DFT results

- Tc2FeKO8 (C2/m): r2SCAN+U magnetic moment 3.0 μB per formula unit
- Au2PdY (Pmmn): DFT-r2SCAN total magnetic moment 0.00 μB/formula unit
- CoZnSn2O6 (R3): DFT-PBEsol (remark: another spin order may be lower) total magnetic moment 3.01 μB per formula unit
- Ni2Y4C5 (Pmm2): DFT-r2SCAN total moment μ_tot 0.00 μB per formula unit
- Sn2Pb2AuRb3 (Pmmn): r2SCAN+rVV10 magnetic moment 0.00 μB per formula unit
- LuCoC2 (Amm2): r2SCAN+rVV10 total spin moment 0.00 μB per formula unit
- PdLi3 (Pm-3n): DFT-r2SCAN net moment per formula unit 0.00 μB
- Cu3AuF8 (C2/m): rVV10 (remark: not the ground state) magnetic moment per formula unit 2.00 μB
- SrMnWO6 (F-43m): r2SCAN+U total magnetic moment 0.00 μB/formula unit
- La2GeI2 (Pmmn): r2SCAN+rVV10 total spin moment 0.00 μB per formula unit
- MoTa2O6 (P-31m): revTPSS (remark: other calculations of this phase find no net moment) total magnetic moment 2.70 μB/formula unit
- Au2ZnO4 (I4_1/amd): r2SCAN+U+rVV10 magnetic moment per formula unit 0.00 μB
- W3HfMg6Li2O18 (P3): r2SCAN+U magnetic moment 0.00 μB/formula unit
- Rb2Lu3AsS4 (R-3m): DFT-r2SCAN magnetic moment 0.00 μB/formula unit
- PdMgLiSb (F-43m): DFT-HSE06 total spin moment 0.00 μB/formula unit
- Ba2K2SCl4 (P2_1/m): DFT-r2SCAN net moment 0.00 μB/formula unit
- InCu4Tb (F-43m): DFT-r2SCAN (remark: 4f moments left out) total magnetic moment 0.00 μB/formula unit
- InZnMn2 (P4/mmm): DFT-r2SCAN total magnetization per formula unit 0.00 μ_B
- TiBrCl (P4/nmm): DFT-PBEsol (remark: another spin order may be lower) net magnetic moment 2.00 μB per formula unit
- RhCo7 (P-6m2): DFT-PBEsol total magnetic moment 12.07 μB per formula unit
- Pb2TlS2F (I4/mmm): rev-vdW-DF2 magnetic moment 0.00 μB/formula unit
- half-Heusler MnPdSb: r2SCAN+rVV10 net moment per formula unit 4.23 μB
- VO2 (P21/c): DFT-PBEsol net moment per formula unit 1.00 μB
- vanadium disulfide (R3m): HSE06+D3(BJ) (remark: other calculations of this phase find no net moment) total spin moment per formula unit 1.00 μB
- CoNpP (P-6m2): DFT-r2SCAN net moment 3.02 μB/formula unit
- Cu3Au-type MnNi3: DFT-r2SCAN magnetic moment 5.55 μB/formula unit
- Ni4AcCa (F-43m): DFT-r2SCAN net magnetic moment 0.00 μB/formula unit
- NbCsTe3 (C222_1): DFT-r2SCAN magnetic moment per formula unit 0.00 μB
- Al3ReY2 (P6_3/mmc): r2SCAN+rVV10 magnetic moment per formula unit 0.00 μB
- TlAu3Si (P4/nmm): DFT-r2SCAN magnetic moment per formula unit 0.00 μB
- Rb3LuBr6 (R3): r2SCAN0 total magnetic moment per formula unit 0.00 μB
- CrCu5 (C2/m): optB88-vdW total magnetic moment per formula unit 0.00 μB